First-principles data

PBEsol gives orthorhombic Ca₃Sn₂O₇ (Cmcm) a conventional cell volume (Z = 4) of 630.8 Å³.
rVV10 gives monoclinic AsSBr (P2₁/m) a conventional cell volume (Z = 2) of 155.3 Å³.
rev-vdW-DF2 gives NbC (P63/mmc) a conventional cell volume (Z = 2) of 53.05 Å³ and a volume per atom of 13.26 Å³.
r2SCAN+rVV10 predicts that Nb3InBi (P4/nmm) has a conventional cell volume of 642.3 Å³, a number of atoms in the cell of 30 and a volume per atom of 21.41 Å³.
PBEsol gives HfZr2SnO8 (Amm2) a conventional cell volume (24 atoms) of 267.9 Å³.
r²SCAN predicts that rhombohedral KTmAgO₂ (R3̄m) has a conventional cell volume (hexagonal axes) of 540.9 Å³ and a number of atoms in the cell of 30.
r²SCAN gives rhombohedral ordered Hg₀.₅Cd₀.₅Se₀.₅Te₀.₅ (R3m) a conventional cell volume (hexagonal axes, 12 atoms) of 388.6 Å³.
PET-OMat-S (machine-learned potential) gives hexagonal Cr₄AlPbC₂ (P6̄m2) a conventional cell volume of 100.7 Å³ and a number of atoms in the cell of 8.
SevenNet-0 (machine-learned potential) predicts that monoclinic Fe₂Co₃Ni (Cm) has a conventional cell volume (Z = 2) of 130.8 Å³.
PBE gives ZrO2 (Pca21) a conventional cell volume (Z = 4) of 139.3 Å³.
MACE-MPA-0 (machine-learned potential) predicts that orthorhombic Au₇Ni₂In₂ (Immm) has a conventional cell volume of 399.5 Å³ and a number of formula units Z of 2.
EAM (force field) predicts that TiTa2Mo5 (I4/mmm) has a conventional cell volume of 260.8 Å³, a number of formula units Z of 2 and a volume per atom of 16.30 Å³.
r2SCAN+SOC gives monoclinic Ca₂Pt₂Ga (C2/m) a conventional cell volume (Z = 2) of 210.6 Å³ and a volume per atom of 21.06 Å³.
r²SCAN gives trigonal Mg₃₁TiIrV₁₅O₇₂ (P3) a conventional cell volume of 1193 Å³, a number of atoms in the cell of 120 and a volume per atom of 9.940 Å³.
r²SCAN predicts that orthorhombic InYSe₂ (Cmme) has a conventional cell volume of 410.6 Å³ and a number of atoms in the cell of 16.
r²SCAN predicts that cubic Y₅Bi₃O₁₂ (Im3̄m) has a conventional cell volume of 1261 Å³, a number of atoms in the cell of 80 and a volume per atom of 15.76 Å³.
r2SCAN+rVV10 gives cubic KAsN₂ (Fd3̄m) a conventional cell volume of 510.2 Å³, a number of atoms in the cell of 32 and a volume per atom of 15.94 Å³.
LDA gives monoclinic AgSbO₃ (C2/m) a conventional cell volume of 274.2 Å³, a number of formula units Z of 4 and a volume per atom of 13.71 Å³.
LDA gives Sn3PbGe2Si2 (Fmm2) a conventional cell volume of 879.8 Å³ and a number of formula units Z of 4.
PBEsol gives Co2Ni2SiGe3 (Pm) a conventional cell volume of 100.6 Å³ and a number of formula units Z of 1.
PBE gives trigonal PbAs₂O₆ (P3̄1m) a conventional cell volume of 119.2 Å³ and a number of formula units Z of 1.
SevenNet-0 (machine-learned potential) gives trigonal TaMo₄Ni (P3m1) (remark: doubtful: it relaxed to a cell whose proportions differ from the given one's by over 8%) a conventional cell volume of 94.62 Å³ and a number of atoms in the cell of 6.
LDA gives ScMoV4 (F-43m) a conventional cell volume of 342.8 Å³ and a number of atoms in the cell of 24.
MACE-MPA-0+D3(BJ) (machine-learned potential) predicts that orthorhombic PTaO₄ (Cmmm) has a conventional cell volume (12 atoms) of 119.7 Å³.
r²SCAN predicts that rhombohedral Cu₃Mg₂SbO₆ (R3̄c) has a conventional cell volume (hexagonal axes, 72 atoms) of 852.5 Å³.
r2SCAN+rVV10 predicts that tetragonal Fr₄TlSbCl₁₂ (P4/mmm) has a conventional cell volume (18 atoms) of 570.4 Å³.
PBE gives tetragonal InGa₂PSb₂ (I4̄m2) a conventional cell volume (12 atoms) of 350.4 Å³ and a volume per atom of 29.20 Å³.
PBE predicts that Cd2CrO4 (I4/mmm) has a conventional cell volume of 167.0 Å³, a number of formula units Z of 2 and a volume per atom of 11.93 Å³.
rev-vdW-DF2 gives rhombohedral PbAs₂S₄ (R3̄m) a conventional cell volume (hexagonal axes, Z = 3) of 459.4 Å³ and a volume per atom of 21.88 Å³.
PBE0 predicts that smithsonite (ZnCO₃) has a conventional cell volume (hexagonal axes) of 283.5 Å³ and a number of formula units Z of 6.
SevenNet-0 (machine-learned potential) predicts that Au3In4 (C2/m) has a conventional cell volume (Z = 2) of 338.2 Å³ and a volume per atom of 24.15 Å³.
HISS+SOC gives rhombohedral ordered GaP₀.₂₅As₀.₅Sb₀.₂₅ (R3m) a conventional cell volume (hexagonal axes, 24 atoms) of 556.7 Å³ and a volume per atom of 23.20 Å³.